First-principles data

With hybrid DFT (HSE06), we obtain for an As_{O} center (site 8 of 8) in SiO2 (space group C2/m, no. 12) (1/24 substitution) a substitution energy of 6.28 eV.
With SevenNet-l3i5 (machine-learned potential), we obtain for a Rh_{S} center (site 1 of 3) in V5S8 (space group C2/m, no. 12) (1/16 substitution) a substitution energy of 2.08 eV.
With SCAN+rVV10, we obtain for a Fe_{Si} center in chalcopyrite ZnSiP2 (1/8 substitution) (remark: doubtful: it includes the strain energy of another functional's geometry) a substitution energy of 1.92 eV.
With DFT (r2SCAN), we obtain for Ta substituting for W (next to 2 Ge and 8 Si) in WMoGeSi3 (space group P4/mmm) (1 in 8) a substitution energy of -0.35 eV.
Calculations on C substituting for S (site 2 of 2) in HfZr3S6 (space group C2/m) (1 in 18) with DFT (r2SCAN) (remark: doubtful: the cells may differ in a second way, such as a distortion that only some of them made, so their differences needn't come from the stated change) yield a substitution energy of 2.57 eV.
With MACE-MPA-0 (machine-learned potential), we obtain for Sb substituting for S (site 5 of 10) in Ta2NbMo2S10 (space group P1) (1 in 20) (remark: doubtful: it includes the strain energy of another functional's geometry) a substitution energy of 1.62 eV.
With DFT (r2SCAN), we obtain for Nb substituting for Zn in ZnTa2O6 (space group P42/mnm) (1 in 4) a substitution energy of 0.01 eV.
With DFT (r2SCAN), we obtain for an I_{Te} center in MgPd5Te (space group P4/mmm, no. 123) (1/4 substitution) a substitution energy of 1.38 eV.
Calculations on an Ag_{Ir} center in Ir2ZnAl (space group P4/mmm, no. 123) (1/16 substitution) with PET-OMat-S (machine-learned potential) yield a substitution energy of 0.84 eV.
With SevenNet-0 (machine-learned potential), we obtain for Si substituting for Ga (13-fold site) in VCo2Ga3 (space group P4/mmm) (1 in 12) a substitution energy of -0.82 eV.
Calculations on a Mo_{Cu} center in delafossite LaCuO2 (1/8 substitution) with hybrid DFT (HSE06) yield a substitution energy of 2.47 eV.
Calculations on a Hg_{Al} center (next to 1 As and 3 P) in In2Al3P2As3 (space group Cm, no. 8) (1/15 substitution) with DFT (r2SCAN) yield a substitution energy of 2.31 eV.